Simulation summary

[r2SCAN, quasi-harmonic to first order, at constant pressure, with the electrons' part, if any] Ca₃YZn₄ (Amm2): Cp(300 K) from r2SCAN = 202.4 J/(mol K)
[r2SCAN, quasi-harmonic to first order, at constant pressure, with the electrons' part, if any] Sc₃Te₄ (I4/mmm): Cp(300 K) from r2SCAN = 172.9 J/(mol K)
[r2SCAN, quasi-harmonic to first order, at constant pressure, with the electrons' part, if any] MnIr₂Se₄ (Fd-3m): Cp(300 K) from r2SCAN = 164.5 J/(mol K)
[r2SCAN+rVV10, quasi-harmonic to first order, at constant pressure, with the electrons' part, if any] ScInTe₃ (R3m): Cp(300 K) from r2SCAN = 121.5 J/(mol K)
[r2SCAN, quasi-harmonic to first order, at constant pressure, with the electrons' part, if any] zincblende zinc monoselenide (ZnSe) (F-43m): Cp(300 K) from r2SCAN = 47.6 J/(mol K); vs experiment: heat capacity = 48.4 J/(mol K) (Kodak Irtran 4)
[r2SCAN, quasi-harmonic to first order, at constant pressure, with the electrons' part, if any] RhTaO₄ (I4₁md): Cp(300 K) from r2SCAN = 110.4 J/(mol K)
[r2SCAN+rVV10, quasi-harmonic to first order, at constant pressure, with the electrons' part, if any] SrMg₂Bi₂ (P-3m1): Cp(300 K) from r2SCAN = 121.5 J/(mol K)
[r2SCAN, quasi-harmonic to first order, at constant pressure, with the electrons' part, if any] ferroelectric lithium metaniobate (LiNbO3) (R3c): Cp(300 K) from r2SCAN = 96.5 J/(mol K); vs experiment: heat capacity = 96 J/(mol K) (single crystal, 298 K, near-stoichiometric composition)
[r2SCAN+rVV10, quasi-harmonic to first order, at constant pressure, with the electrons' part, if any] CaGeTe₂ (Pm): Cp(300 K) from r2SCAN = 97.6 J/(mol K)
[r2SCAN, quasi-harmonic to first order, at constant pressure, with the electrons' part, if any] TiGeO₄ (Cmmm): Cp(300 K) from r2SCAN = 108.0 J/(mol K)
[r2SCAN, quasi-harmonic to first order, at constant pressure, with the electrons' part, if any] NaCl-type thorium(IV) carbide (ThC): Cp(300 K) from r2SCAN = 46.6 J/(mol K); vs experiment: heat capacity = 44 J/(mol K) (rock-salt, 298 K)
[r2SCAN, quasi-harmonic to first order, at constant pressure, with the electrons' part, if any] CsPaO₃ (Pm-3m): Cp(300 K) from r2SCAN = 112.0 J/(mol K)
[r2SCAN, quasi-harmonic to first order, at constant pressure, with the electrons' part, if any] CaB₂C₁₄ (Cmm2): Cp(300 K) from r2SCAN = 167 J/(mol K)
[r2SCAN, quasi-harmonic to first order, at constant pressure, with the electrons' part, if any] Zr₃Cu₄Si₄ (Immm): Cp(300 K) from r2SCAN = 255 J/(mol K)
[r2SCAN, quasi-harmonic to first order, at constant pressure, with the electrons' part, if any] MnP-type molybdenum monoarsenide (MoAs): Cp(300 K) from r2SCAN = 47.8 J/(mol K)
[r2SCAN, quasi-harmonic to first order, at constant pressure, with the electrons' part, if any] CaB2C16 (Cm): Cp(300 K) from r2SCAN = 182 J/(mol K)